Calculated properties

DFT (LDA) gives rhombohedral ReSTe [R3m] a volume of the conventional unit cell (hexagonal axes, Z = 3) of 177.2 Å³ and a volume per atom of 19.69 Å³.